Task: estimate the optB88-vdW result for Sc$_2$RuPd intermetallic (P4/mmm).
Answer: unit cell volume 68.26 Å³ and number of formula units Z 1

Q: What does MACE-MPA-0 (machine-learned potential) give for Pt5Ge (C2/m)?
A: The cell volume V is 188.0 Å³, the number of atoms in the cell is 12 and the volume per atom is 15.67 Å³.

Q: What does r2SCAN+rVV10 give for FeCo5Ga2 (I4/mmm)?
A: The unit cell volume (Z = 2) is 183.2 Å³.

Task: estimate the HISS result for strontium platinum tin germanide (SrPtSn$_2$Ge) (I4mm).
Answer: volume of the conventional unit cell 237.7 Å³ and number of formula units Z 2

Q: What does DFT-HSE06 give for InZnAsSe (R3m)?
A: The unit cell volume (hexagonal axes) is 312.0 Å³, the number of atoms in the cell is 12 and the volume per atom is 26.00 Å³.

Task: estimate the DFT-r2SCAN result for Y$_2$AgZn$_{16}$ intermetallic (R3m).
Answer: cell volume V (hexagonal axes, 57 atoms) 890.3 Å³

Q: What does DFT-r2SCAN give for copper scandium oxide (CuSc$_2$O$_4$) (P2/c)?
A: The volume of the conventional unit cell is 178.5 Å³ and the number of atoms in the cell is 14.

Q: What does DFT-r2SCAN give for TbGa$_3$ intermetallic (P6$_3$/mmc)?
A: The cell volume (8 atoms) is 153.3 Å³.